First-principles data

SnPbSe2 (#166), on the lattice of PbSnS2 by HSE06@PBE → computed E_gap 0.3 eV
WTeSe (#186) by HSE06 → computed E_gap 1.3 eV